Simulation summary

1. SrZnAs2 [Pnma]: DFT-r2SCAN g(EF) 0.059 per eV per atom
2. Ba2CuAu6Ge [R-3m]: DFT-r2SCAN g(EF) 0.42 per eV per atom